Computed values

GaMn6CaGe5 (P-6m2) by DFT-r2SCAN -> number of electrons in occupied 3d states per Mn atom 5.7, Mn 3d-band center vs. EF (occupied states) -2.66 eV, number of electrons in occupied 4s states per Ga atom 1.3, Ga 4s-band center vs. EF (occupied states) -6.45 eV, number of electrons in occupied 4p states per Ga atom 2.3, Ga 4p-band center vs. EF (occupied states) -3.47 eV
CaGe3Se4 (Pm) by DFT-r2SCAN -> number of electrons in occupied 4s states per Ge atom 1.9, Ge 4s-band center vs. VBM (occupied states) -7.26 eV, number of electrons in occupied 4p states per Ge atom 2.0, number of electrons in occupied 4p states per Se atom 4.6, Se 4p-band center vs. VBM (occupied states) -3.24 eV
In2PdRhLa (P4/nmm) by DFT-r2SCAN -> number of electrons in occupied 4d states per Rh atom 8.4, Rh 4d-band center vs. EF (occupied states) -2.29 eV, number of electrons in occupied 5s states per In atom 1.1, In 5s-band center vs. EF (occupied states) -5.92 eV, number of electrons in occupied 5p states per In atom 2.0, In 5p-band center vs. EF (occupied states) -2.59 eV
BaRhP2O8 (C2/m) by DFT-r2SCAN -> number of electrons in occupied 5p states per Ba atom 6.0, Ba 5p-band center vs. EF (occupied states) -11.11 eV, number of electrons in occupied 4d states per Rh atom 7.0, Rh 4d-band center vs. EF (occupied states) -3.16 eV, number of electrons in occupied 3p states per P atom 1.0, P 3p-band center vs. EF (occupied states) -5.90 eV
VSm7O4Se8 (Pbam) by DFT-r2SCAN -> number of electrons in occupied 5d states per Sm atom 1.4, Sm 5d-band center vs. VBM (occupied states) -3.34 eV, number of electrons in occupied 3d states per V atom 3.3, V 3d-band center vs. VBM (occupied states) -2.06 eV, number of electrons in occupied 2p states per O atom 4.9, O 2p-band center vs. VBM (occupied states) -4.13 eV
Sn4CuPt3Ca2 (P-4m2) by DFT-r2SCAN -> number of electrons in occupied 5d states per Pt atom 9.1, Pt 5d-band center vs. EF (occupied states) -3.62 eV, number of electrons in occupied 3d states per Cu atom 9.8, Cu 3d-band center vs. EF (occupied states) -3.13 eV, number of electrons in occupied 5s states per Sn atom 1.5, Sn 5s-band center vs. EF (occupied states) -7.85 eV
Al8Sr14As3 (R-3) by DFT-r2SCAN -> number of electrons in occupied 3p states per Al atom 2.9, Al 3p-band center vs. EF (occupied states) -2.02 eV, number of electrons in occupied 4s states per As atom 1.8, As 4s-band center vs. EF (occupied states) -10.68 eV, number of electrons in occupied 4p states per As atom 4.9, As 4p-band center vs. EF (occupied states) -2.67 eV
Zn2Sr2As3 (C2/m) by DFT-r2SCAN -> number of electrons in occupied 3d states per Zn atom 10, Zn 3d-band center vs. VBM (occupied states) -7.58 eV, number of electrons in occupied 4s states per As atom 1.8, As 4s-band center vs. VBM (occupied states) -10.93 eV, number of electrons in occupied 4p states per As atom 4.7, As 4p-band center vs. VBM (occupied states) -2.69 eV